Computed values

r²SCAN predicts that Ta4MoSb2 (I4/mmm) has a conventional cell volume of 259.1 Å³ and a number of atoms in the cell of 14. OFR2 gives Mo2Ir3Zn (P4/mmm) a unit cell volume (Z = 1) of 85.76 Å³. r2SCAN+U predicts that MnReCl6 (R3) has a cell volume V (hexagonal axes, Z = 3) of 620.2 Å³ and a volume per atom of 25.84 Å³. HSE06+D3 gives TiO2-OI (Pbca) a conventional cell volume (Z = 8) of 222.7 Å³. r²SCAN gives YPd5P (P4/mmm) a volume of the unit cell (Z = 1) of 113.7 Å³. r2SCAN0 gives Cs2TlScF6 (Fm-3m) a cell volume V of 817.6 Å³ and a number of formula units Z of 4. GGA-PBEsol predicts that Au2Al (P63/mmc) has a cell volume V of 97.84 Å³, a number of atoms in the cell of 6 and a volume per atom of 16.31 Å³. GGA-PBEsol predicts that TlInZr2O6 (Amm2) has a cell volume (Z = 2) of 398.2 Å³ and a volume per atom of 19.91 Å³. GGA-PBEsol predicts that TiV3Ru8Ni4 (I4/mmm) has a unit-cell volume (Z = 2) of 401.4 Å³ and a volume per atom of 12.54 Å³. r2SCANh gives wolframite-type MnMoO4 (P2/c) a cell volume V of 135.2 Å³, a number of formula units Z of 2 and a volume per atom of 11.27 Å³. rVV10 gives ruthenium monoboride (P-6m2) a volume of the unit cell (2 atoms) of 20.75 Å³ and a volume per atom of 10.38 Å³. r2SCAN+U predicts that cerous formate (R3m) has a conventional cell volume (hexagonal axes, 39 atoms) of 407.5 Å³. PET-OMat-S (machine-learned potential) gives NiCo (Fddd) a volume of the unit cell (Z = 8) of 172.7 Å³ and a volume per atom of 10.79 Å³. GGA-PBE gives TaNbGe2 (R-3m) a cell volume V (hexagonal axes) of 218.3 Å³ and a number of formula units Z of 3. r²SCAN gives CaSc2Rh3 (P4/mmm) a cell volume of 105.2 Å³ and a number of atoms in the cell of 6. SevenNet-0 (machine-learned potential) predicts that TlInBi2 (Pmma) has a unit-cell volume of 257.1 Å³ and a number of atoms in the cell of 8.